Calculated properties

Within r²SCAN, the (310) surface plane of tetragonal LaVO4 (I4_1/amd) is found to have a surface energy of 0.7 J/m².
Within GAM, the (110) surface plane of Cd2ZnSSe2 (Cmc2_1) (d_slab = 18.6 Å) (remark: doubtful: it includes the strain energy of another functional's geometry) is found to have a surface energy of 0.6 J/m².